Calculated properties

Calculations on Sn2Zr3Se8 (C2/m) with HSE06 yield a theoretical widest band gap in the vicinity of the Fermi level of 1.146 eV and a theoretical energy gap between occupied and unoccupied states of 1.146 eV.